BaZnCO3F2 (P63/m), electron carriers by PBEsol on HSE06 bands -> high-energy cut-off of the phonon spectrum 192 meV
Sr2SnF8 (C2/m), holes by r2SCAN+SOC -> 900 K Seebeck coefficient when doped to 1e+18 carriers per cubic centimeter 829 μV K⁻¹, 900 K Seebeck coefficient when doped to 1e+19 carriers per cubic centimeter 630 μV K⁻¹, 900 K Seebeck coefficient when doped to 1e+20 carriers per cubic centimeter 432 μV K⁻¹, 900 K Seebeck coefficient when doped to 1e+21 carriers per cubic centimeter 236 μV K⁻¹
Sn2Pb2S3Te (P-1), neutral vacancy on the S sublattice (next to 2 Pb and 4 Sn), 32-atom cell by LDA -> calculated widest DOS gap near the Fermi level EF 0.207 eV, calculated energy gap between occupied and unoccupied states 0.000 eV
RbCdSbF6 (P3) by HSE06 -> calculated band gap 5.36 eV